Computed values

K(HF)(H2PO4) in P21/c, holes
functional: HSE06 + SOC
remark: The holes are so heavy that they may hop rather than move in bands, which the calculation assumes
highest power factor over relaxation time (600 K): 6.9 ×10¹⁰ W/(m K² s)
highest power factor over relaxation time (900 K): 6.7 ×10¹⁰ W/(m K² s)

Ba(ClO4)2·3H2O in P63/m, n-type conduction
functional: r2SCAN + SOC
highest power factor over relaxation time (300 K): 3.1 ×10¹⁰ W/(m K² s)
highest power factor over relaxation time (600 K): 8.3 ×10¹⁰ W/(m K² s)
highest power factor over relaxation time (900 K): 16 ×10¹⁰ W/(m K² s)

Cu2CdGeSe2S2 in Fmm2, n-type conduction
functional: HSE06 + SOC
highest power factor over relaxation time (with a coefficient of at least 100 microvolt per K, 300 K): 1.5 ×10¹⁰ W/(m K² s)
highest power factor over relaxation time (with a coefficient of at least 100 microvolt per K, 600 K): 4.1 ×10¹⁰ W/(m K² s)
highest power factor over relaxation time (with a coefficient of at least 100 microvolt per K, 900 K): 11 ×10¹⁰ W/(m K² s)

Rb3PtH5 in P4/mbm, n-type conduction
functional: HSE06 + SOC
highest power factor over relaxation time (300 K): 16 ×10¹⁰ W/(m K² s)
highest power factor over relaxation time (600 K): 30 ×10¹⁰ W/(m K² s)
highest power factor over relaxation time (900 K): 38 ×10¹⁰ W/(m K² s)

Ba10(PO4)6S in P-3, holes
functional: HSE06 + SOC
remark: The holes are so heavy that they may hop rather than move in bands, which the calculation assumes
highest power factor over relaxation time (300 K): 1.9 ×10¹⁰ W/(m K² s)
highest power factor over relaxation time (600 K): 1.2 ×10¹⁰ W/(m K² s)
highest power factor over relaxation time (900 K): 0.83 ×10¹⁰ W/(m K² s)

CaGa2As2 in P63/mmc, n-type conduction
functional: HSE06 + SOC
highest power factor over relaxation time (with a coefficient of at least 100 microvolt per K, 300 K): 5.8 ×10¹⁰ W/(m K² s)

CaMoO4 in I41/amd, n-type conduction
functional: HSE06 + SOC
highest power factor over relaxation time (300 K): 4.4 ×10¹⁰ W/(m K² s)
highest power factor over relaxation time (600 K): 12 ×10¹⁰ W/(m K² s)
highest power factor over relaxation time (900 K): 19 ×10¹⁰ W/(m K² s)

ScInSe2 in R3m, n-type conduction
functional: HSE06 + SOC
highest power factor over relaxation time (with a coefficient of at least 100 microvolt per K, 300 K): 14 ×10¹⁰ W/(m K² s)

Cu3TaTe4 in P-43m, holes
functional: r2SCAN + SOC
remark: The undoped crystal's own electrons and holes change the coefficient by 10 μV/K or more up to 10¹⁸ per cm³ at 900 K, and the second set's often at heavier doping and lower temperature too. Those values hang on the gap, and on giving electrons and holes the same relaxation time. r2SCAN usually makes a gap too narrow. HSE06 gives these bands a gap of 1.58 eV
highest power factor over relaxation time (300 K): 7.3 ×10¹⁰ W/(m K² s)
highest power factor over relaxation time (600 K): 24 ×10¹⁰ W/(m K² s)
highest power factor over relaxation time (900 K): 41 ×10¹⁰ W/(m K² s)

AuSnAs in C2, holes
functional: HSE06 + SOC
highest power factor over relaxation time (with a coefficient of at least 100 microvolt per K, 300 K): 7.4 ×10¹⁰ W/(m K² s)
highest power factor over relaxation time (with a coefficient of at least 100 microvolt per K, 600 K): 32 ×10¹⁰ W/(m K² s)

Ca6Ge2O in Fm-3m, n-type conduction
functional: r2SCAN + SOC
remark: The undoped crystal's own electrons and holes change the coefficient by 10 μV/K or more up to 10¹⁸ per cm³ at 600 K and up to 10¹⁹ at 900 K, and the second set's often at heavier doping and lower temperature too. Those values hang on the gap, and on giving electrons and holes the same relaxation time. r2SCAN usually makes a gap too narrow. HSE06 gives these bands a gap of 0.79 eV
highest power factor over relaxation time (with a coefficient of at least 100 microvolt per K, 600 K): 12 ×10¹⁰ W/(m K² s)
highest power factor over relaxation time (with a coefficient of at least 100 microvolt per K, 900 K): 28 ×10¹⁰ W/(m K² s)

PrSF in P4/nmm, holes
functional: HSE06
highest power factor over relaxation time (300 K): 18 ×10¹⁰ W/(m K² s)
highest power factor over relaxation time (600 K): 37 ×10¹⁰ W/(m K² s)
highest power factor over relaxation time (900 K): 64 ×10¹⁰ W/(m K² s)